CaIr$_{2}$GaSi [P4/nmm] by r2SCAN meta-GGA => density ρ 10.07 g/cc, energy above the lowest-energy combination of other phases -59 meV/atom, cohesion energy 5.67 eV/atom, density of states at the Fermi level 0.29 per eV per atom
La$_{4}$Ni$_{2}$Pd$_{5}$ [P2/m] by r2SCAN meta-GGA => stiffness coefficient c$_{46}$ 1.1 GPa
La$_{2}$ScPd$_{4}$Al$_{3}$ [P-4m2] by r2SCAN meta-GGA => occupation n_4d per Pd atom 9.3, band center ε_4d − E$_{F}$ of occupied Pd states -3.63 eV, occupation n_3p per Al atom 2.2, band center ε_3p − E$_{F}$ of occupied Al states -2.41 eV
AgMg$_{2}$AlSe$_{4}$ [I-42m], N$_{\mathrm{Se}}$ center by r²SCAN+rVV10 with HSE06 band edges (remark: further charges may be stable) => acceptor ionization energy (0/-1) 0.74 eV, (0/-1) charge transition level below the CBM 2.17 eV
ZnMnGe$_{2}$O$_{6}$ [C2/c] by r²SCAN+U => electron effective mass along a direction 12° from the reciprocal axis c* 0.32 m0, electron effective mass perpendicular to that direction 0.38 m0
Ba$_{2}$Ca$_{3}$Pd$_{2}$ [C2/m] by r2SCAN meta-GGA => V$_{zz}$ at the Ba nucleus -5.61 ×10²¹ V/m², EFG asymmetry parameter η at the Ba site 0.45, magnitude of e²qQ/h at the Ba site 32.0 MHz, position of the highest-frequency peak in the barium NQR spectrum 16.5 MHz, V$_{zz}$ at the Pd nucleus 4.60 ×10²¹ V/m², EFG asymmetry parameter η at the Pd site 0.88
K3BiO4 [P-1] by HSE06 hybrid DFT => theoretical E$_{gap}$ 2.94 eV
Cs$_{2}$Pu(PO$_{4}$)$_{2}$ [P-3m1] by r²SCAN+U => shortest P–O bond length 1.51 Å, shortest Pu–O bond length 2.23 Å, shortest Cs–O bond length 2.95 Å
Hf$_{3}$CuSi$_{3}$ [C2/m], gap: HSE06, wavelength: 365, period: 100, width: 30, height: 150 by an index that was given by hand (remark: with an index that was given by hand) => extinction ratio of the wire-grid polariser at a wavelength of 365 nm 31.8 dB, WGP transmittance at 365 nm 67 %, refractive index n of the film at 365 nm 2.48, film extinction coefficient at 365 nm 3.02
CsRbSnTeSe$_{2}$ [C2/m] by r²SCAN+rVV10 => V$_{zz}$ at the Cs nucleus 6.03 ×10²¹ V/m², EFG asymmetry parameter η at the Cs site 0.45, magnitude of e²qQ/h at the Cs site 0.500 MHz, position of the highest-frequency peak in the cesium NQR spectrum 0.105 MHz, V$_{zz}$ at the Rb nucleus -1.62 ×10²¹ V/m², EFG asymmetry parameter η at the Rb site 0.82
CdIn$_{2}$PbP$_{4}$ [I-4] by r²SCAN+rVV10 => B$_{0}$ 64 GPa
AlHBr [C2/m], on the lattice of InHBr by DFT (PBEsol) => average nearest-neighbor distance 2.028 Å, average Al-site bond length (7 nearest neighbors) 3.161 Å